formula & symmetry & case & functional & surface electron affinity χ [eV] \\
\hline
dibarium trisilicate (Ba$_{2}$Si$_{3}$O$_{8}$) & P2$_{1}$, No. 4 & (1 0 0) surface plane, outermost layer O, subsurface Ba, from the bulk band edges & HSE06 & 0.90 \\
cubic rubidium sulfide(3 3 1) surface & - & outermost layer Rb, subsurface S, from the bulk band edges & HSE06 & 0.89 \\
HgZn2SSe2 & Imm2 & (010) surface, 4.0 Å film & r2SCAN & 3.71 \\
GaAl$_{4}$P$_{4}$As(0 1 0) surface & Cm, No. 8 & 5.8-Å-thick slab & HSE06 & 4.91 \\
Na$_{5}$MnO$_{4}$(1 1 0) surface & Pmn2$_{1}$, No. 31 & outermost layer Na, subsurface Na and O, from the bulk band edges & r2SCAN+U & 0.01 \\
Ba$_{2}$GeNAs(0 1 0) surface & P2$_{1}$/m, No. 11 & 10.4-Å-thick slab & HSE12 & 2.25 \\
cubic perovskite cesium strontium fluoride(1 0 0) surface & - & outermost layer CsF, subsurface SrF$_{2}$, from the bulk band edges & HSE06 & -0.03 \\
C$_{4}$H$_{16}$I$_{4}$N$_{2}$O$_{2}$Pb(0 0 1) surface & P2$_{1}$/c, No. 14 & outermost layer H, subsurface HI, from the bulk band edges & HSE06 & 3.08 \\